- ordered Mg0.25Cd0.75HfN2 in C2: HSE V/N 15.1 Å^3/atom
- Mg2HF3 in Amm2: r²SCAN V/N 10.7 Å^3/atom
- Ho-Ga compound HoGa in Cmcm: r²SCAN V/N 23.3 Å^3/atom
- indium bismuth sulfide (InBiS2) in C2/m: SevenNet-l3i5 (machine-learned potential) V/N 26.6 Å^3/atom
- W-Cu compound WCu8 in I4/mmm: HSE12 V/N 12.6 Å^3/atom
- WNi5Rh2 in C2/m: r²SCAN V/N 12.0 Å^3/atom
- Mn-Cu-Zn compound MnCu2Zn in P4/mmm, (001) biaxial strain, ε = -0.5%: GGA-PBEsol V/N 12.1 Å^3/atom
- rubidium plutonium oxide (Rb4PuO5) in I4/m: r²SCAN V/N 23.3 Å^3/atom